DFT results

LiAgO (space group F$\bar{4}$3m, no. 216) by PBE+D3(BJ) => unit-cell volume 150.8 Å³, number of atoms in the cell 12, volume per atom 12.57 Å³